We ran HSE06 + SOC on hole carriers in B₉Ba₃O₁₈Y (#176) (remark: The holes are so heavy that they may hop rather than move in bands, which the calculation assumes) and found that its thermopower S with 1e+18 carriers/cm³ at 600 K is 754 μV/K, its thermopower S with 1e+19 carriers/cm³ at 600 K is 556 μV/K, its thermopower S with 1e+20 carriers/cm³ at 600 K is 357 μV/K and its thermopower S with 1e+21 carriers/cm³ at 600 K is 156 μV/K.
We ran HSE06 + SOC on holes in MgS (R3m) and found that its thermopower S with 1e+18 carriers/cm³ at 600 K is 746 μV/K, its thermopower S with 1e+19 carriers/cm³ at 600 K is 548 μV/K and its thermopower S with 1e+20 carriers/cm³ at 600 K is 353 μV/K.
When conduction electrons in CuLa₄LiO₈ (#65) is calculated with HSE06 + SOC, the thermopower S with 1e+18 carriers/cm³ at 600 K is -726 μV/K, the thermopower S with 1e+19 carriers/cm³ at 600 K is -527 μV/K, the thermopower S with 1e+20 carriers/cm³ at 600 K is -329 μV/K and the thermopower S with 1e+21 carriers/cm³ at 600 K is -133 μV/K.
When hole carriers in O₄TaY (#14) is calculated with r²SCAN + SOC, the thermopower S with 1e+18 carriers/cm³ at 600 K is 733 μV/K, the thermopower S with 1e+19 carriers/cm³ at 600 K is 535 μV/K, the thermopower S with 1e+20 carriers/cm³ at 600 K is 338 μV/K and the thermopower S with 1e+21 carriers/cm³ at 600 K is 148 μV/K.